Computed values

compound & symmetry & method & calculated E$_{g}$ (direct) [eV] \\
\hline
LiB3 & R-3m & DFT (r2SCAN) & 1.24 \\